With r²SCAN + SOC, we obtain for PtNi [Cmcm, orthorhombic] a platinum orbital moment m_orb for S ∥ c of 0.090 Bohr magnetons and an orbital magnetic moment of platinum with spins along the b axis of 0.084 Bohr magnetons. With r2SCAN, we obtain for Cd2CaRb2O4 [C2/m, monoclinic] a largest phonon frequency in the Brillouin zone of 562 cm⁻¹, a highest zone-center longitudinal optical phonon frequency of 562 cm⁻¹, an average phonon frequency of 219 cm⁻¹, a ΘD from the first moment of the phonon DOS of 421 K, a maximum phonon gap of 16 cm⁻¹ and an energy of zero-point lattice vibrations of 40.8 meV per atom. With r2SCAN, we obtain for ordered In0.5Ga0.25Al0.25P [P-42c, tetragonal] a mean atomic volume of 22.9 Å3/atom. Calculations on Tl2Zr [I4_1/amd, tetragonal] with r2SCAN yield a calculated density of 11.73 g cm⁻³, a mean nearest-neighbour distance of 3.094 Å, a length of lattice vector a of 4.469 Å, a c of 28.36 Å and an average distance from the Tl site to its 12 nearest neighbors of 3.223 Å. With PBEsol, we obtain for AuAgS2 [C2/m, monoclinic] a lowest ω_opt(Γ) (< 0 if imaginary) of 39.72 cm⁻¹. With r2SCAN, we obtain for MgB2C2 [Cmce] (at 300 K) a lattice thermal conductivity along the a axis within a single 100 nm grain of 23 W m-1 K-1, a κL along b in a single 100 nm grain of 25 W m-1 K-1 and a κL along c in a single 100 nm grain of 7.0 W m-1 K-1. With r2SCAN, we obtain for SnCo2Sc2 [C2/c, monoclinic] a per-atom electron population of the occupied Sn(5p) states of 3.3 and a Sn 5p-band center vs. EF (occupied states) of -3.19 eV. With r²SCAN + SOC, we obtain for hole-type charge carriers in thorium oxysulfide [P4/nmm, tetragonal] a S at carrier concentration 1e+18 cm⁻³ and T = 600 K of 595 uV/K, a S at carrier concentration 1e+19 cm⁻³ and T = 600 K of 398 uV/K, a S at carrier concentration 1e+20 cm⁻³ and T = 600 K of 209 uV/K and a S at carrier concentration 1e+21 cm⁻³ and T = 600 K of 74 uV/K.